{"compound": "AgBi", "space_group": "P63/mmc", "method": "r²SCAN+rVV10", "N_4d(E_F) of Ag in states/(eV·Ag atom)": 0.071, "N_6s(E_F) of Bi in states/(eV·Bi atom)": 0.024, "N_6p(E_F) of Bi in states/(eV·Bi atom)": 0.65}
{"compound": "MnNiAl12", "space_group": "Amm2", "method": "r2SCAN", "plasma energy ħω_p [eV]": 2.83, "root mean square (RMS) electron velocity on the Fermi surface [×10⁵ m/s]": 3.62, "ρ·λ [×10⁻¹⁶ Ω m²]": 24.6, "lowest plasma frequency ω_p [eV]": 2.65, "ω_p,max [eV]": 3.06, "resistivity–mean free path product along the best axis [×10⁻¹⁶ Ω m²]": 23.4}
{"compound": "GeBO3", "space_group": "P21/c", "method": "HSE06", "static dielectric constant ε_0": 5}
{"compound": "ZrPdZn", "space_group": "P-62m", "method": "r2SCAN", "density of states at the Fermi energy [per eV per atom]": 0.60}
{"compound": "C10H10Na2O8S2", "space_group": "P21/c", "method": "r²SCAN+rVV10", "bulk elastic modulus [GPa]": 12}
{"compound": "RhTi2S4", "space_group": "C2/m", "method": "r2SCAN", "electric field gradient V_zz at Rh [×10²¹ V/m²]": 4.18, "quadrupole asymmetry parameter for rhodium": 0.69, "electric field gradient V_zz at Ti [×10²¹ V/m²]": -1.32, "quadrupole asymmetry parameter for titanium": 0.45, "magnitude of e²qQ/h at the Ti site [MHz]": 7.86, "frequency of the uppermost Ti NQR line [MHz]": 1.65}
{"compound": "Ni3Cu2Ge", "space_group": "Cmmm", "method": "r2SCAN", "reflectivity (450 nm) [%]": 53, "reflectivity (550 nm) [%]": 63, "reflectivity (633 nm) [%]": 64, "reflectivity (650 nm) [%]": 64}
{"compound": "Ba4Se2IBr", "space_group": "P2/m", "method": "HSE06", "theoretical bandgap [eV]": 0.0}
{"compound": "In2GaS", "space_group": "R-3m", "method": "r²SCAN+rVV10", "magnetization M [μB per atom]": 0.0}
{"compound": "Li3SbO4", "space_group": "P2/c", "system": "holes", "method": "r²SCAN+SOC", "Seebeck coefficient α for a doping density of 1e+18/cm³ at 600 K [μV/K]": 836, "Seebeck coefficient α for a doping density of 1e+19/cm³ at 600 K [μV/K]": 638, "Seebeck coefficient α for a doping density of 1e+20/cm³ at 600 K [μV/K]": 440, "Seebeck coefficient α for a doping density of 1e+21/cm³ at 600 K [μV/K]": 244}
{"compound": "Pd6AuSb", "space_group": "P-6m2", "method": "r2SCAN", "electric field gradient V_zz at Sb [×10²¹ V/m²]": -1.50, "quadrupole asymmetry parameter for antimony": 0.00, "magnitude of e²qQ/h at the Sb site [MHz]": 19.7, "frequency of the uppermost Sb NQR line [MHz]": 5.91}
{"compound": "rutile SnO2", "space_group": "P42/mnm", "system": "Cd on Sn's site, in the growth that favours it most", "method": "r²SCAN with HSE06 band edges", "formation energy E_f of the defect with charge -2 for a Fermi level at the top of the valence band [eV]": 7.18}
{"compound": "Tl2InGaTe4", "space_group": "I-42m", "system": "temperature: 600, bands: hse06, carriers: electrons, doping: 19", "method": "derived from AMSET without the carriers' screening of phonons (r²SCAN's bands fitted to HSE06's, with spin-orbit coupling), and from the phonons' Boltzmann equation (r²SCAN+rVV10)", "peak n-type ZT at 600 K with the lattice thermal conductivity scaled from 300 K": 1.82}
{"compound": "HfZrAu4", "space_group": "P4/mmm", "method": "r2SCAN", "reflectivity (450 nm) [%]": 50, "reflectivity (550 nm) [%]": 51, "reflectivity (633 nm) [%]": 46, "reflectivity (650 nm) [%]": 45}
{"compound": "Hg2MgTe3", "space_group": "Imm2", "method": "PBEsol+D3(BJ)", "mean atomic volume [A^3/atom]": 33}
{"compound": "Cs2SrIrO6", "space_group": "Fm-3m", "method": "HSE06", "theoretical E_g (one spin channel) [eV]": 1.46}
{"compound": "Zr3Ga4", "space_group": "Cmcm", "method": "r2SCAN", "interband part of Im ε(ω) at a photon energy of 3 eV": 15, "interband part of Im ε(ω) at a photon energy of 5 eV": 14}
{"compound": "K2LiRhBr6", "space_group": "P-3m1", "method": "r²SCAN+rVV10", "average Bader volume per K atom [Å3]": 23.5, "average Bader volume per Li atom [Å3]": 3.6, "average Bader volume per Rh atom [Å3]": 14.4, "average Bader volume per Br atom [Å3]": 36.2}
{"compound": "a-Al25Hf12.5O62.5", "system": "H(i) center, mean over sites, Fermi level at the valence band's top, against H2 molecules", "method": "HSE06", "remark": "this method failed its lab check; a learned potential made the glass", "defect formation energy E_f in the +1 charge state [eV]": -3.18, "defect formation energy E_f in the -1 charge state [eV]": 4.76}
{"compound": "amorphous Al2O3", "system": "V on Al's site, mean over sites, Fermi level at the valence band's top, against bcc V and fcc Al", "method": "r2SCAN", "remark": "the same calculation in HSE06 failed its lab check; a learned potential made the glass", "defect formation energy E_f in the +2 charge state [eV]": -0.17, "defect formation energy E_f in the +1 charge state [eV]": 0.39, "defect formation energy E_f in the 0 charge state [eV]": 2.27, "defect formation energy E_f in the -1 charge state [eV]": 6.20}
{"compound": "TiAl3-type VPd3", "method": "HSEsol", "theoretical bandgap [eV]": 0.0}
{"compound": "K2NaGaP2", "space_group": "Ibam", "system": "(010) slab, K termination above P", "method": "r²SCAN+rVV10", "out-of-plane displacement of outer potassium atoms (positive away from the slab centre) [Å]": 0.01}
{"compound": "CoIrGe2Si2", "space_group": "R-3m", "method": "PET-OMat-S (machine-learned potential)", "lowest zone-center optical phonon frequency (negative if imaginary) [cm^-1]": 87.81}
{"compound": "Zn2SeS", "space_group": "R3m", "method": "r2SCAN", "mean static relative permittivity ε_s": 9.1, "mean polar phonon frequency [meV]": 36, "⟨ħω_ph⟩ [meV]": 23}
{"compound": "MgZrCu3", "space_group": "Cmcm", "method": "r2SCAN", "plasma energy ħω_p [eV]": 4.28, "root mean square (RMS) electron velocity on the Fermi surface [×10⁵ m/s]": 4.46, "ρ·λ [×10⁻¹⁶ Ω m²]": 13.0, "lowest plasma frequency ω_p [eV]": 3.69, "ω_p,max [eV]": 5.09, "resistivity–mean free path product along the best axis [×10⁻¹⁶ Ω m²]": 9.47}
{"compound": "monolayer phosphorene stacked on monolayer In2Se3-tet", "method": "r²SCAN+rVV10 with HSE06 band edges", "remark": "this method failed a lab check: barrier for holes", "band offset VBM(In2Se3-tet) − VBM(phosphorene) [eV]": -0.114}
{"compound": "Na5Ag2Tl5", "space_group": "R-3m", "method": "r2SCAN", "theoretical density [g/cm3]": 7.30, "E_coh [eV/atom]": 1.89, "total DOS at the Fermi energy [per eV per atom]": 0.40}
{"compound": "MgZnTeSe", "space_group": "P3m1", "method": "HSE06", "theoretical bandgap [eV]": 2.1}
{"compound": "Na2Se(110) on top of Sb2S3(100)", "method": "r²SCAN+rVV10", "interface separation energy [J m⁻²]": 0.30, "closest atomic contact across the interface [Å]": 2.74, "interface dipole [eV]": -0.66}
{"compound": "ZrVZn4", "space_group": "P63mc", "method": "r2SCAN", "magnetization M [μB per atom]": 0.5}
{"compound": "W2RuNi", "space_group": "Pmm2", "system": "+2% uniaxial strain along [001]", "method": "PET-OMat-S (machine-learned potential)", "lowest zone-center optical phonon frequency (negative if imaginary) [cm^-1]": 30.74}
{"compound": "Gd3MgAlS7", "space_group": "P63", "method": "r2SCAN", "average on-site harmonic force constant for gadolinium [N/m]": 115, "average on-site harmonic force constant for magnesium [N/m]": 107, "average on-site harmonic force constant for aluminum [N/m]": 215, "average on-site harmonic force constant for sulfur [N/m]": 122}